DFT results

PET-OMat-S (machine-learned potential) predicts that BaGa2As2 (space group R-3m, #166) has an arithmetic mean of the Voigt and Reuss shear moduli of 32.64 GPa, a Hill-averaged Young's modulus of 79.57 GPa, a C11 of 95.20 GPa, a C12 of 22.86 GPa, a C13 of 25.64 GPa and a C33 of 86.13 GPa.

r2SCAN meta-GGA predicts that Ba2Nb2O5 (space group P4/nmm) has a highest magnetic moment on any atom of 0.31 μB, a μ_0M_s of 0.00 T, a magnitude of the spin polarisation P at the Fermi energy of 0.00 % and an E(lowest non-FM order) − E(FM) of -6 meV per magnetic atom.

PET-MAD-S 1.6 (machine-learned potential) gives the point defect Sb_{Rh} in L12 TiRh3 (1 in every 24 substituted) an energy of substitution of -0.39 eV.

r2SCAN meta-GGA gives Pd3Sn2P (space group Cmc2_1, #36) a (ρλ)_max (worst transport axis) of 22.8 ×10⁻¹⁶ Ω m².

r2SCAN with spin–orbit coupling predicts that VRhPd (space group Cmcm, #63) has a Pd orbital magnetic moment (spin quantization axis along a) of 0.003 μB, a V orbital moment for magnetization along the c axis of -0.003 μB and a Pd orbital moment for magnetization along the c axis of 0.001 μB.

r2SCAN meta-GGA predicts that La8Co3Pt2 (space group C2/m) has a N(EF) of 0.70 per eV per atom.

r2SCAN+rVV10 gives C6H4CuN6O4 (space group C2/m, #12) a magnetic moment of 0.00 μB/atom.

r2SCAN meta-GGA predicts that YbFe2Al10 (space group Cmcm, #63) has a slope of ln(magnetic moment) vs. ln(volume) of 7.84 and a hydrostatic bulk modulus of 97.8 GPa.

r2SCAN meta-GGA gives ordered Hf2Ga0.5Al0.5C (space group P-6m2, #187) an orbital-resolved DOS at EF for Hf 5d (eV⁻¹ per Hf atom) of 0.42, an orbital-resolved DOS at EF for Ga 4s (eV⁻¹ per Ga atom) of 0.024, an orbital-resolved DOS at EF for Ga 4p (eV⁻¹ per Ga atom) of 0.14, an orbital-resolved DOS at EF for Al 3p (eV⁻¹ per Al atom) of 0.13 and an orbital-resolved DOS at EF for C 2p (eV⁻¹ per C atom) of 0.035.

DFT (PBEsol) gives Nb3Ru4In (space group R-3m, #166) (under biaxial strain of -1.5% in the (0001) plane) an electronic DOS in a window of about ±0.2 eV centered on the Fermi energy of 0.988 states/eV per atom, an elastic strain energy of 8.132 meV atom⁻¹ and an average in-plane stress (tensile positive) of -5.722 GPa.

DFT-LDA predicts that the neutral point defect Pb_{Zn} in Pb3Zn2S5 (space group C2/m, #12) (pure-element reservoirs, 30-atom supercell) (remark: doubtful: it includes the strain energy of another functional's geometry) has a ΔEf of -0.30 eV.

r2SCAN+rVV10 predicts that C18H14N4 (space group P-1) has a C24 of 3.2 GPa, a C25 of 5.3 GPa, a C26 of 4.9 GPa, a C34 of 3.2 GPa, a C35 of 9.0 GPa and a C36 of 7.3 GPa.